Calculated properties

[r²SCAN+rVV10] Sr2CaS3 (Immm, no. 71): electron density-of-states effective mass = 1.0 mₑ, effective DOS N_c (T = 300 K) = 2.5e+19 cm⁻³, CB1–CB2 separation = 0.70 eV, effective mass (holes) = 0.92 mₑ, effective hole mass for density of states calculations = 1.8 mₑ, effective density of states in the valence band at room temperature = 5.8e+19 cm⁻³
[r²SCAN+rVV10] C7H13N3 (P-1, no. 2): electron density-of-states effective mass = 1.7 mₑ, effective DOS N_c (T = 300 K) = 5.4e+19 cm⁻³, CB1–CB2 separation = 0.43 eV, effective mass (holes) = 3.3 mₑ, effective hole mass for density of states calculations = 3.3 mₑ, effective density of states in the valence band at room temperature = 1.5e+20 cm⁻³
[r²SCAN+rVV10] MnInTiTe3 (P2_1/m, no. 11): electron density-of-states effective mass = 2.6 mₑ, effective DOS N_c (T = 300 K) = 1.1e+20 cm⁻³, gap to the next-higher conduction band in the same spin channel = 0.00 eV, effective mass (holes) = 0.56 mₑ, effective hole mass for density of states calculations = 1.3 mₑ, effective density of states in the valence band at room temperature = 3.9e+19 cm⁻³
[DFT-r2SCAN] YCuSnS3 (Ama2, no. 40): electron density-of-states effective mass = 1.2 mₑ, effective DOS N_c (T = 300 K) = 3.1e+19 cm⁻³, CB1–CB2 separation = 0.17 eV, effective mass (holes) = 1.2 mₑ, effective hole mass for density of states calculations = 1.2 mₑ, effective density of states in the valence band at room temperature = 3.4e+19 cm⁻³
[DFT-r2SCAN] SrVTeO6 (P-31c, no. 163): electron density-of-states effective mass = 18 mₑ, effective DOS N_c (T = 300 K) = 1.9e+21 cm⁻³, gap to the next-higher conduction band in the same spin channel = 0.00 eV, effective mass (holes) = 7.7 mₑ, effective hole mass for density of states calculations = 9.9 mₑ, effective density of states in the valence band at room temperature = 7.9e+20 cm⁻³
[r²SCAN+rVV10] Cs2Sb (Pnma): electron density-of-states effective mass = 0.50 mₑ, effective DOS N_c (T = 300 K) = 8.9e+18 cm⁻³, CB1–CB2 separation = 0.33 eV, effective mass (holes) = 2.4 mₑ, effective hole mass for density of states calculations = 5.2 mₑ, effective density of states in the valence band at room temperature = 3e+20 cm⁻³
[DFT-r2SCAN] LiAcVN3 (Cmcm, no. 63): electron density-of-states effective mass = 0.68 mₑ, effective DOS N_c (T = 300 K) = 1.4e+19 cm⁻³, CB1–CB2 separation = 1.29 eV, effective mass (holes) = 0.66 mₑ, effective hole mass for density of states calculations = 1.3 mₑ, effective density of states in the valence band at room temperature = 3.9e+19 cm⁻³
[DFT-r2SCAN] Pr3OsO7 (Cmcm): electron density-of-states effective mass = 2.4 mₑ, effective DOS N_c (T = 300 K) = 9.4e+19 cm⁻³, gap to the next-higher conduction band in the same spin channel = 0.00 eV, effective mass (holes) = 16 mₑ, effective hole mass for density of states calculations = 15 mₑ, effective density of states in the valence band at room temperature = 1.5e+21 cm⁻³
[r²SCAN+rVV10] Li2InBr3 (P-4m2, no. 115): electron density-of-states effective mass = 0.42 mₑ, effective DOS N_c (T = 300 K) = 6.9e+18 cm⁻³, CB1–CB2 separation = 2.01 eV, effective mass (holes) = 1.8 mₑ, effective hole mass for density of states calculations = 6.1 mₑ, effective density of states in the valence band at room temperature = 3.8e+20 cm⁻³
[r²SCAN+U] RbCr3O5 (C2/m, no. 12): electron density-of-states effective mass = 5.6 mₑ, effective DOS N_c (T = 300 K) = 3.3e+20 cm⁻³, gap to the next-higher conduction band in the same spin channel = 0.13 eV, ΔE from CBM to opposite-spin CBM = 0.39 eV, effective mass (holes) = 5.8 mₑ, effective hole mass for density of states calculations = 3.7 mₑ
[DFT-r2SCAN] NaLa(SO4)2 (P-1): electron density-of-states effective mass = 45 mₑ, effective DOS N_c (T = 300 K) = 7.6e+21 cm⁻³, CB1–CB2 separation = 0.00 eV, effective mass (holes) = 6.3 mₑ, effective hole mass for density of states calculations = 8.6 mₑ, effective density of states in the valence band at room temperature = 6.3e+20 cm⁻³
[DFT-r2SCAN] B8O (Cm, no. 8): electron density-of-states effective mass = 2.0 mₑ, effective DOS N_c (T = 300 K) = 6.9e+19 cm⁻³, CB1–CB2 separation = 0.96 eV, effective mass (holes) = 0.57 mₑ, effective hole mass for density of states calculations = 0.59 mₑ, effective density of states in the valence band at room temperature = 1.1e+19 cm⁻³
[DFT-r2SCAN] TmAcWO6 (P312, no. 149): electron density-of-states effective mass = 2.3 mₑ, effective DOS N_c (T = 300 K) = 8.5e+19 cm⁻³, CB1–CB2 separation = 0.26 eV
[DFT-r2SCAN] RbCuRuF6 (C2/c, no. 15): electron density-of-states effective mass = 19 mₑ, effective DOS N_c (T = 300 K) = 2.1e+21 cm⁻³, gap to the next-higher conduction band in the same spin channel = 0.32 eV, effective mass (holes) = 6.0 mₑ, effective hole mass for density of states calculations = 7.9 mₑ, effective density of states in the valence band at room temperature = 5.6e+20 cm⁻³
[DFT-r2SCAN] Sc3InS6 (R3): electron density-of-states effective mass = 2.7 mₑ, effective DOS N_c (T = 300 K) = 1.1e+20 cm⁻³, CB1–CB2 separation = 0.51 eV, effective mass (holes) = 0.92 mₑ, effective hole mass for density of states calculations = 0.99 mₑ, effective density of states in the valence band at room temperature = 2.5e+19 cm⁻³
[DFT-r2SCAN] Ba2EuAlO5 (P2_1, no. 4): electron density-of-states effective mass = 8.5 mₑ, effective DOS N_c (T = 300 K) = 6.2e+20 cm⁻³, gap to the next-higher conduction band in the same spin channel = 0.19 eV, ΔE from CBM to opposite-spin CBM = 3.05 eV, effective mass (holes) = 4.5 mₑ, effective hole mass for density of states calculations = 2.7 mₑ
[r²SCAN+U] RbNiCr2O8 (P-3, no. 147): electron density-of-states effective mass = 9.9 mₑ, effective DOS N_c (T = 300 K) = 7.8e+20 cm⁻³, gap to the next-higher conduction band in the same spin channel = 1.89 eV, ΔE from CBM to opposite-spin CBM = 1.37 eV, effective mass (holes) = 3.3 mₑ, effective hole mass for density of states calculations = 4.5 mₑ
[r²SCAN+U] Li2BaMnV2O8 (P-3, no. 147): electron density-of-states effective mass = 10 mₑ, effective DOS N_c (T = 300 K) = 8.1e+20 cm⁻³, gap to the next-higher conduction band in the same spin channel = 0.00 eV, effective mass (holes) = 13 mₑ, effective hole mass for density of states calculations = 11 mₑ, effective density of states in the valence band at room temperature = 9.5e+20 cm⁻³
[r²SCAN+rVV10] Rb2GdYSe4 (P-3m1): electron density-of-states effective mass = 1.2 mₑ, effective DOS N_c (T = 300 K) = 3.1e+19 cm⁻³, gap to the next-higher conduction band in the same spin channel = 0.03 eV, effective mass (holes) = 0.95 mₑ, effective hole mass for density of states calculations = 2.8 mₑ, effective density of states in the valence band at room temperature = 1.2e+20 cm⁻³
[DFT-r2SCAN] BaO2 (Cmce, no. 64): electron density-of-states effective mass = 4.5 mₑ, effective DOS N_c (T = 300 K) = 2.4e+20 cm⁻³, CB1–CB2 separation = 0.02 eV, effective mass (holes) = 6.6 mₑ, effective hole mass for density of states calculations = 6.6 mₑ, effective density of states in the valence band at room temperature = 4.2e+20 cm⁻³
[DFT-r2SCAN] K2Mg3F8 (C2/m, no. 12): electron density-of-states effective mass = 0.60 mₑ, effective DOS N_c (T = 300 K) = 1.2e+19 cm⁻³, CB1–CB2 separation = 3.00 eV, effective mass (holes) = 17 mₑ, effective hole mass for density of states calculations = 26 mₑ, effective density of states in the valence band at room temperature = 3.3e+21 cm⁻³
[r²SCAN+rVV10] Zn3In2Te6 (R3, no. 146): electron density-of-states effective mass = 0.16 mₑ, effective DOS N_c (T = 300 K) = 1.6e+18 cm⁻³, CB1–CB2 separation = 0.66 eV, effective mass (holes) = 0.92 mₑ, effective hole mass for density of states calculations = 1.7 mₑ, effective density of states in the valence band at room temperature = 5.7e+19 cm⁻³
[r²SCAN+rVV10] C4H12Cl4FeN (Pma2, no. 28): electron density-of-states effective mass = 10 mₑ, effective DOS N_c (T = 300 K) = 8.2e+20 cm⁻³, gap to the next-higher conduction band in the same spin channel = 0.00 eV, effective mass (holes) = 4.8 mₑ, effective hole mass for density of states calculations = 6.5 mₑ, effective density of states in the valence band at room temperature = 4.1e+20 cm⁻³
[DFT-r2SCAN] Na5GdMo4O16 (I41/a): electron density-of-states effective mass = 4.4 mₑ, effective DOS N_c (T = 300 K) = 2.3e+20 cm⁻³, gap to the next-higher conduction band in the same spin channel = 0.01 eV, ΔE from CBM to opposite-spin CBM = 0.01 eV, effective mass (holes) = 13 mₑ, effective hole mass for density of states calculations = 11 mₑ